Y$_{2}$CuTe (R3m) (on the lattice of Y2PdTe) was studied in DFT-r2SCAN, where its phonon-limited resistivity at 300 K equals 105.1 μΩ cm.
Ca$_{2}$PdZn$_{2}$ (Immm) was studied in DFT-r2SCAN, where its phonon-limited resistivity at 300 K equals 20.0 μΩ cm.
LaPtCu$_{4}$ (P$\bar{6}$m2) (on the lattice of SrPtCu4) was studied in DFT-PBEsol, where its phonon-limited resistivity at 300 K equals 20.1 μΩ cm.
CaYRu$_{2}$Si$_{2}$ (P4mm) was studied in DFT-r2SCAN, where its phonon-limited resistivity at 300 K equals 43.3 μΩ cm.
Ca$_{5}$Pd$_{2}$ (C2/c) was studied in DFT-r2SCAN, where its phonon-limited resistivity at 300 K equals 27.0 μΩ cm.
Within DFT-PBEsol, LaRu$_{2}$Ga$_{3}$ (P6/mmm) is found to have a phonon-limited resistivity at 300 K of 39.7 μΩ cm.
V$_{4}$LiCuC$_{2}$ (P$\bar{6}$m2) was studied in DFT-r2SCAN, where its phonon-limited resistivity at 300 K equals 72.7 μΩ cm.
YPt$_{2}$In (P6$_{3}$/mmc) was studied in PBEsol + spin-orbit coupling, where its phonon-limited resistivity at 300 K equals 26.0 μΩ cm.
Within DFT-r2SCAN, Au$_{4}$AgIn (C2/m) is found to have a phonon-limited resistivity at 300 K of 8.3 μΩ cm.
DyAl (Pbcm) was studied in DFT-r2SCAN, where its phonon-limited resistivity at 300 K equals 72.0 μΩ cm.
Within DFT-PBEsol, La$_{2}$AuO$_{2}$ (I4/mmm) (on the lattice of Y2AuO2) is found to have a phonon-limited resistivity at 300 K of 15.1 μΩ cm.
Ti3NbN4 (Pm-3m) was studied in DFT-r2SCAN, where its phonon-limited resistivity at 300 K equals 26.0 μΩ cm.
DyRuAsO (P4/nmm) was studied in DFT-r2SCAN, where its phonon-limited resistivity at 300 K equals 28.0 μΩ cm.
Pr$_{3}$Ni$_{4}$Ge$_{4}$ (Immm) was studied in DFT-r2SCAN, where its phonon-limited resistivity at 300 K equals 53.0 μΩ cm.
Within DFT-PBEsol, Hf$_{3}$TiN$_{4}$ (Cmmm) is found to have a phonon-limited resistivity at 300 K of 16.3 μΩ cm.
Within DFT-r2SCAN, InSnSb (P3m1) is found to have a phonon-limited resistivity at 300 K of 20.0 μΩ cm.
Within DFT-r2SCAN, PdBi (P6$_{3}$/mmc) is found to have a phonon-limited resistivity at 300 K of 11.0 μΩ cm.
Y2BiSb (R-3m) was studied in PBEsol + spin-orbit coupling, where its phonon-limited resistivity at 300 K equals 22.0 μΩ cm.
YZn$_{5}$ (P6/mmm) was studied in DFT-r2SCAN, where its phonon-limited resistivity at 300 K equals 16.0 μΩ cm.
Within DFT-r2SCAN, MgPt$_{5}$P (P4/mmm) is found to have a phonon-limited resistivity at 300 K of 15.0 μΩ cm.
Within DFT-PBEsol, Ta$_{3}$Ru (P4/mmm) is found to have a phonon-limited resistivity at 300 K of 7.9 μΩ cm.
Within DFT-PBEsol, RhPt$_{2}$Zn$_{3}$ (P4/mmm) is found to have a phonon-limited resistivity at 300 K of 4.6 μΩ cm.
Hf$_{2}$Sb (I4/mmm) was studied in DFT-PBEsol, where its phonon-limited resistivity at 300 K equals 36.3 μΩ cm.
Within DFT-PBEsol, BaSr$_{3}$Pd (I4mm) (remark: doubtful) is found to have a phonon-limited resistivity at 300 K of 44.1 μΩ cm.